r2SCAN run on NaBBr4 (I41/a) finished: electronic permittivity = 2.97
HSE06 run on potassium fluoroselenite (P21/m) finished: electronic permittivity = 2.24, lowest optical vibration at Γ = 44 cm⁻¹, highest vibration at Γ, with the longitudinal shift = 951 cm⁻¹
r2SCAN run on ZnB2Se4 (I-4) finished: electronic permittivity = 7.18, lowest optical vibration at Γ = 105 cm⁻¹, highest vibration at Γ, with the longitudinal shift = 616 cm⁻¹, polar coupling factor 1/ε∞ − 1/ε0 = 0.0283
r2SCAN run on zinc cyanamide (I-4m2) finished: electronic permittivity = 3.48, lowest optical vibration at Γ = 178 cm⁻¹, highest vibration at Γ, with the longitudinal shift = 2263 cm⁻¹
r2SCAN run on KCa(CO3)F (P-6m2) finished: electronic permittivity = 2.33, lowest optical vibration at Γ = 122 cm⁻¹, highest vibration at Γ, with the longitudinal shift = 1557 cm⁻¹, mean frequency of the polar vibrations = 164 cm⁻¹
r2SCAN run on lithium thiocyanate (Pmmn) finished: electronic permittivity = 3.36
r2SCAN run on Cu2As3P (Pc) finished: electronic permittivity = 17.59, lowest optical vibration at Γ = 73 cm⁻¹, highest vibration at Γ, with the longitudinal shift = 390 cm⁻¹
r2SCAN run on RbMg2GaF6 (R3m) finished: electronic permittivity = 2.60, lowest optical vibration at Γ = 33 cm⁻¹, highest vibration at Γ, with the longitudinal shift = 516 cm⁻¹, mean frequency of the polar vibrations = 35 cm⁻¹
HSE06 run on Tl2CaZnF6 (Fm-3m) finished: electronic permittivity = 2.84, lowest optical vibration at Γ = 39 cm⁻¹, highest vibration at Γ, with the longitudinal shift = 471 cm⁻¹
r2SCAN run on KSmHf2O6 (Pmn21) finished: electronic permittivity = 4.22, lowest optical vibration at Γ = 82 cm⁻¹, highest vibration at Γ, with the longitudinal shift = 802 cm⁻¹, mean frequency of the polar vibrations = 204 cm⁻¹
r2SCAN run on Ba3Te2O9 (P63/mmc) finished: electronic permittivity = 3.34, lowest optical vibration at Γ = -45 cm⁻¹, highest vibration at Γ, with the longitudinal shift = 770 cm⁻¹
r2SCAN run on anti-K2NiF4-type Sr4P2O finished: electronic permittivity = 6.32, lowest optical vibration at Γ = 58 cm⁻¹, highest vibration at Γ, with the longitudinal shift = 419 cm⁻¹, mean frequency of the polar vibrations = 76 cm⁻¹
r2SCAN run on Lu3Al2F15 (P-1) finished: electronic permittivity = 2.02, lowest optical vibration at Γ = 40 cm⁻¹, highest vibration at Γ, with the longitudinal shift = 698 cm⁻¹
r2SCAN run on Na2Be4O5 (Cm) finished: electronic permittivity = 2.62, lowest optical vibration = 73 cm⁻¹, highest vibration at Γ, with the longitudinal shift = 1184 cm⁻¹, polar coupling factor 1/ε∞ − 1/ε0 = 0.251
r2SCAN run on beta-Na2ThF6 finished: electronic permittivity = 2.29, lowest optical vibration = 53 cm⁻¹, highest vibration at Γ, with the longitudinal shift = 475 cm⁻¹, frequency of Na in step with its own copies = 190 cm⁻¹
r2SCAN run on Li2HfN2 (P-3m1) finished: electronic permittivity = 6.43, lowest optical vibration at Γ = 192 cm⁻¹, highest vibration at Γ, with the longitudinal shift = 700 cm⁻¹